DFT results

C15 TiFe2 [Fd-3m] was studied in r2SCAN meta-GGA, where its cell volume V (Z = 8) equals 317.8 Å³ and its volume per atom equals 13.24 Å³.

Within PET-OMAD-S (machine-learned potential), Zn2SSe [P-4m2] is found to have a cell volume V of 82.96 Å³ and a number of formula units Z of 1.

Within PET-MAD-S 1.6 (machine-learned potential), IrSi [P2_13, no. 198] is found to have a cell volume V (8 atoms) of 106.7 Å³.

Within DFT (PBEsol), MgBeSi2As4 [I-4] is found to have a cell volume V of 335.9 Å³ and a number of formula units Z of 2.

Within DFT (PBE), Ni3IrSi8 [R-3m, no. 166] is found to have a cell volume V (hexagonal axes, Z = 3) of 504.2 Å³.

Ni2In-type SrH2 was studied in SCAN, where its cell volume V (Z = 2) equals 83.01 Å³.

TiHfTe4 [C2/m, no. 12] was studied in rev-vdW-DF2, where its cell volume V equals 338.4 Å³ and its number of formula units Z equals 2.

Within r²SCAN+rVV10, PdK2S2 [Immm, no. 71] is found to have a cell volume V of 236.5 Å³ and a number of atoms in the cell of 10.